First-principles data

ErNiBC (P4/nmm), holes by r²SCAN+SOC (remark: The undoped crystal's own electrons and holes change the coefficient by 10 μV/K or more up to 10²¹ per cm³ at 300 K, up to 10²¹ at 600 K and up to 10²¹ at 900 K, and the second set's often at heavier doping and lower temperature too. Those values, of which some even have their sign reversed, hang on the overlap, and on giving electrons and holes the same relaxation time. r2SCAN can close a real gap) → Seebeck coefficient S at T = 900 K and doping concentration 1e+18 cm⁻³ -7 uV/K, Seebeck coefficient S at T = 900 K and doping concentration 1e+19 cm⁻³ -7 uV/K, Seebeck coefficient S at T = 900 K and doping concentration 1e+20 cm⁻³ -7 uV/K, Seebeck coefficient S at T = 900 K and doping concentration 1e+21 cm⁻³ -8 uV/K
tetragonal chromium boride Cr5B3 (I4/mcm), -1.5% (001) biaxial strain by r2SCAN → strain component in the direction normal to (001) 1.040 %
monoclinic Lu2 S1 Se2 (C2/m), ordered, space group C2/m by PBEsol+D3(BJ) (remark: doubtful: it includes the strain energy of another functional's geometry) → total energy with respect to the Immm-ordered phase -6.370 meV/atom
hexagonal magnesium oxide MgO (P63/mmc), at T = 600 K by r2SCAN → κ_L along a in a single 100 nm grain 11 W m⁻¹ K⁻¹, lattice thermal conductivity along the b axis within a single 100 nm grain 11 W m⁻¹ K⁻¹, intragrain lattice thermal conductivity along c for a grain size of 100 nm 6.9 W m⁻¹ K⁻¹
monoclinic barium bismuth phosphide Ba6BiP3 (P21/m) by r²SCAN+rVV10 → Ba–P nearest-neighbor distance 3.12 Å, Ba–Bi nearest-neighbor distance 3.61 Å
RbLiZnO2 (I-4m2) by r²SCAN+rVV10 → maximum directional lattice thermal conductivity at 300 K from the Boltzmann transport equation with r2SCAN 5.72 W m⁻¹ K⁻¹, lattice thermal conductivity relative to bulk for a grain size of 50 nm at 300 K (dispersion-corrected r2SCAN) 77.6 %
HfNbNi2Si4 (P4mm) by r2SCAN → ρλ along the worst axis 36.5 ×10⁻¹⁶ Ω m², transport spin polarization P_t 28 %
Ti2FeRh (P4/mmm) by r2SCAN → average atomic basin volume of titanium from Bader analysis 9.8 Å^3, average atomic basin volume of iron from Bader analysis 16.3 Å^3, average atomic basin volume of rhodium from Bader analysis 20.6 Å^3